Within DFT-r2SCAN, intermetallic Y₃MoRu₄ in P4/mmm is found to have a volume of the conventional unit cell (Z = 1) of 145.8 Å³ and a volume per atom of 18.22 Å³.